Computed values

At the DFT (r2SCAN) level, CaMgO7P2 in P-1 shows a DOS effective mass md* of the conduction band of 0.50 m_e, an effective density of states at the conduction band edge at 300 K of 9e+18 cm^-3, a CB1–CB2 separation of 1.15 eV, an effective hole mass of 9.6 m_e, a density-of-states mass md* for holes of 12 m_e and an effective density of states in the valence band at 300 K of 1e+21 cm^-3. According to r2SCAN+rVV10, GeNa2Se4U in P2/m has a U-site μ_spin magnitude (incl. SOC) of 1.88 μ_B. At the r2SCAN+rVV10 level, Sm2Te3 in Pnma shows an electron effective mass m* of 0.38 m_e. According to HSE06 with spin–orbit coupling, Al0.9375Ga0.0625Sb/InAs on InAs(110) has a conduction band offset Ec(InAs) − Ec(Al0.9375Ga0.0625Sb) of -1.338 eV, a valence band offset Ev(Al0.9375Ga0.0625Sb) − Ev(InAs) of 0.293 eV, a computed bandgap of Al0.9375Ga0.0625Sb of 1.345 eV and a computed bandgap of InAs of 0.300 eV. At the DFT (r2SCAN) level, GaHf in Cmcm shows a heat of formation of -0.6 eV/atom. At the r2SCAN with spin–orbit coupling level, CrGaSe8Ti3 in R3m shows a local orbital moment on Ti with [0.50 1 0.09] as the spin quantisation axis of -0.013 μ_B and an orbital contribution to the Ti magnetic moment with spins oriented along the a axis of -0.005 μ_B. At the r2SCAN with spin–orbit coupling level, FeIrRuSi in F-43m shows an orbital contribution to the Fe magnetic moment with spins oriented along the a axis of 0.058 μ_B, an orbital contribution to the Ru magnetic moment with spins oriented along the a axis of -0.002 μ_B and an orbital contribution to the Ir magnetic moment with spins oriented along the a axis of 0.042 μ_B. At the r2SCAN-L level, Zn2Ge in Fm-3m shows a density of electronic states g(E) within roughly 0.4 eV on either side of the Fermi level of 0.223 states/eV per atom. According to DFT (r2SCAN), Ba2Pt9Sr in R-3m has an avg. Bader charge (Ba) of 1.25 e, an avg. Bader charge (Sr) of 1.48 e and an avg. Bader charge (Pt) of -0.44 e. At the DFT (r2SCAN) level, Nb5RhTi2 in Pbam shows a Re εr at 633 nm wavelength of -8.5 and an Im(ε) at 633 nm of 23. According to DFT (r2SCAN), Na2Ga2SiS6 in Fdd2 has a volume of 23 A^3/atom. At the DFT (r2SCAN) level, MgAgAu2 in I-4m2 shows a shear modulus G of 33.5 GPa, a tensile modulus of 91.5 GPa, a negative ratio of transverse to axial strain of 0.37, a D_calc of 12.6 g/cm^3, an inverse volume compressibility of 114 GPa and a universal anisotropy index A^U of 0.91.